BLYP run on WC-type hafnium monosulfide finished: volume of the unit cell = 36.23 Å³, number of atoms in the cell = 2
DFT-r2SCAN run on CsAgI2 in P4/nmm finished: cell volume V = 346.5 Å³, number of formula units Z = 2, volume per atom = 43.31 Å³
DFT-r2SCAN run on TaNb14Rh in P4/mmm finished: volume of the conventional unit cell (Z = 1) = 282.7 Å³
PET-OMAD-S+D3(BJ) (machine-learned potential) run on InGa3Al2As6 in Pmm2 finished: unit cell volume = 275.2 Å³, number of formula units Z = 1
DFT-r2SCAN run on PbTe3 in P4/mmm finished: cell volume = 134.8 Å³, number of formula units Z = 1
DFT-r2SCAN run on double perovskite Ba2CaTeO6 finished: volume of the conventional unit cell = 594.8 Å³, number of formula units Z = 4
DFT-PBEsol run on In5AlP6 in P3m1 finished: unit cell volume (12 atoms) = 294.1 Å³
EAM (force field) run on AlCu in P21/m (remark: doubtful: it relaxed to a cell whose proportions differ from the given one's by over 8%) finished: unit cell volume = 56.85 Å³, number of formula units Z = 2
r2SCAN+rVV10 run on ZrAsF in P2 finished: conventional cell volume = 1218 Å³, number of formula units Z = 24, volume per atom = 16.91 Å³
PET-OMat-S (machine-learned potential) run on Ga2Al2SnO8 in C2/m finished: cell volume V = 300.8 Å³, number of formula units Z = 2
mBEEF run on TiRuIrIn in F-43m finished: volume of the unit cell (Z = 4) = 243.4 Å³
EAM (force field) run on Co2Pt3Cu in P4/mmm finished: unit cell volume = 77.17 Å³, number of formula units Z = 1, volume per atom = 12.86 Å³
DFT-PBEsol run on ScRh4Ir in C2/m finished: unit cell volume = 341.3 Å³, number of formula units Z = 4
OFR2 run on Ba2AgAuO4 in C2/m finished: unit cell volume (Z = 2) = 280.4 Å³
r2SCAN+rVV10 run on LaAuGa2 in Cmcm finished: unit cell volume (16 atoms) = 347.2 Å³
DFT-r2SCAN run on rock-salt promethium nitride finished: unit cell volume (8 atoms) = 132.7 Å³, volume per atom = 16.59 Å³